* CePt2Al2 (space group P4/nmm): r2SCAN+SOC (remark: other calculations of this phase find no net moment) total magnetic moment 0.96 μB/formula unit
* BaAg2CuF8 (space group I-4): vdW-DF-C09 (remark: doubtful: the run may have ended in a false, metastable or unconverged electronic or spin state) total magnetic moment 0.00 μB per formula unit
* PdIn2Te3 (space group R-3m): r²SCAN M_tot per f.u. 0.00 Bohr magnetons
* UFeGa (space group P-62m): r²SCAN magnetic moment per formula unit 0.54 μB
* Bi2O2Te (space group I4/mmm): r2SCAN+rVV10 net magnetic moment 0.00 μB per formula unit
* Zr2FeRh (space group P4/mmm): LDA (remark: other calculations of this phase find no net moment) net magnetic moment 0.66 μB/formula unit
* copper fluorosilicate (CuSiF6) (space group P-31c): PBEsol (remark: another spin order may be lower) total spin moment 1.00 μB/formula unit
* Ra2AgCl6 (space group P21/c): r2SCAN+rVV10 total spin moment 1.00 μB/formula unit
* Ca2Ga2SeS4 (space group P-3m1): HSE06+D3 magnetic moment 0.00 μB per formula unit
* RbBi3O4I2 (space group Amm2): r²SCAN magnetic moment per formula unit 0.00 μB
* Fe3Pt (space group P2/m): AM05 (remark: another spin order may be lower) total magnetic moment 8.45 μB per formula unit
* AgLaSe2 (space group P21/c): r²SCAN magnetic moment 0.00 μB/formula unit
* Li2MgTiO4 (space group I-4m2): r2SCAN+rVV10 magnetic moment per formula unit 0.00 μB
* Li3CeAs2 (space group P-3m1): r²SCAN (remark: the magnetic order is undecided) magnetic moment per formula unit 0.00 μB
* ScMg2 (space group I4/mmm): r²SCAN total magnetic moment 0.00 μB per formula unit
* RbVCl3 (space group P63/mmc): HSE06 (remark: not the ground state; doubtful: the run may have ended in a false, metastable or unconverged electronic or spin state) magnetic moment per formula unit 2.5 μB
* TaFe2Pt (space group I-4m2): TASK magnetic moment 4.26 μB per formula unit
* MnAu2 (space group I4/mmm): r²SCAN (remark: the magnetic order is undecided) magnetic moment 4.20 μB per formula unit
* PuPd2Si2 (space group I4/mmm): OFR2 (remark: not the ground state) total magnetic moment per formula unit 5.04 μB
* MnZnS2 (space group Cm): PBEsol magnetic moment per formula unit 0.00 μB
* GdFe6Ga6 (space group Immm): r²SCAN M_tot per f.u. 6.07 Bohr magnetons
* MnCo2Pt8 (space group C2/m): r²SCAN magnetic moment 10.40 μB per formula unit
* Co2NiGe3 (space group P4/mmm): PBEsol (remark: another spin order may be lower) total spin moment per formula unit 1.25 μB
* Ca2La3N4 (space group C2/m): LDA total magnetic moment per formula unit 0.00 μB